Q: What does DFT (r2SCAN) give for Ba2SrAl2Ge2 [#71]?
A: The magnitude of the Sr quadrupole coupling constant is 20.3 MHz, the highest NQR transition frequency for Sr is 3.13 MHz, the principal EFG component Vzz at the Al site is -1.47 ×10²¹ V/m², the Al-site field-gradient asymmetry parameter is 0.62, the magnitude of the Al quadrupole coupling constant is 5.22 MHz and the highest NQR transition frequency for Al is 1.47 MHz.

Task: estimate the DFT (r2SCAN) result for Zn6SSeTe4 [#8].
Answer: E_f -0.53 eV atom⁻¹

Task: estimate the PET-OMat-S (machine-learned potential) result for SrMgPdGe2 [#119] (shear strain of +1.5% between the [100] and [001] directions) (remark: without LO-TO splitting).
Answer: top zone-centre optical mode 268 1/cm

Task: estimate the hybrid DFT (HSE06) result for MgNiGeO4 [Imma].
Answer: high-frequency dielectric constant ε∞ 3.61, refr. index 1.90, refractive index anisotropy (Δn) 0.038, below-bandgap Fresnel reflectance 0.096 and αel 7.78 Å³ per formula unit

Q: What does r2SCAN+rVV10 give for C18S2F10 [#2]?
A: The electron effective mass at 10° from [1−10] is 1.4 m_0, the electron effective mass at 11° from [110] is 3.3 m_0 and the me* (⊥ ab) is 40 m_0.

Q: What does hybrid DFT (HSE06) give for interstitial F in SrTe2F10 [C2/c]?
A: The charge-state transition level (+/0) referenced to the VBM is 2.20 eV, the charge-state transition level (+/0) under the CBM is 4.36 eV, the charge-state transition level (0/-) referenced to the VBM is 2.24 eV and the charge-state transition level (0/-) under the CBM is 4.31 eV.

Q: What does DFT (r2SCAN) give for NiW3B4 [#8]?
A: The lowest ω_opt(Γ) (< 0 if imaginary) is 90.73 1/cm.

Q: What does DFT (r2SCAN) give for Cs3NbPoS3 [R3m]?
A: The r²SCAN energy gap without spin-orbit interaction is 2.36 eV.

Q: What does DFT (r2SCAN) give for LaPdAgAl2 [#129]?
A: The E_f is -0.62 eV atom⁻¹.

Task: estimate the DFT (r2SCAN) result for Ti6NbGa5 [Immm].
Answer: m(Nb) -0.09 μB

Task: estimate the r2SCAN+U+rVV10 result for LiMnIn2Br5 [#36].
Answer: cell volume per atom 28.7 Å³/atom

Q: What does DFT (r2SCAN) give for ErAl [#57]?
A: The PDOS(EF) of erbium 5d orbitals per eV per atom of Er is 0.84 and the PDOS(EF) of aluminum 3p orbitals per eV per atom of Al is 0.24.